1. CTGS (calcium tantalum gallium silicate): r2SCAN meta-GGA centre of the most intense infrared absorption band 600 cm⁻¹, band strength A of the most intense IR absorption 2883 km/mol, total infrared intensity 16683 km/mol, highest polar LO phonon frequency 1038 cm⁻¹
2. rhombohedral SrHgS₂O₈ (space group R3̄): GGA-PBEsol volume per atom 12.7 Å³/atom
3. rhombohedral YAg₃Cl₆ (space group R3̄): r2SCAN+rVV10 energy above hull (E_hull) 28 meV/atom, E_coh per atom 3.63 eV/atom, density ρ 4.22 g cm⁻³
4. rutile GeO2 (space group P42/mnm), interstitial H: HSE06 hybrid DFT (+/0) charge transition level above the VBM 3.71 eV, (+/0) charge transition level below the CBM 0.02 eV
5. tetragonal Sr₂IrH₅ (space group I4mm), +3.6% uniaxial strain along [001], other dimensions held: PET-OMAD-S (machine-learned potential) (remark: without LO-TO splitting) highest Γ-point phonon frequency 1923 cm⁻¹
6. Pb3Hg5S8 (space group P3m1): CAM-B3LYP calculated band-gap energy 3.47 eV
7. rhombohedral Mg₂Zr₂Rh₃ (space group R3̄m): r2SCAN meta-GGA unscreened intraband plasma energy 4.07 eV, minimum unscreened plasma energy over polarizations 3.21 eV, ħω of the lowest plasmon 13.23 eV, solar absorptance at zero transmittance 44 %, luminous transmittance of a 10 nm thick film 28 %, hyperbolic bandwidth 0.00 eV
8. hexagonal YNi₃Si₂ (space group P6/mmm): vdW-DF-cx DOS within ~0.2 eV of EF 0.736 states/eV per atom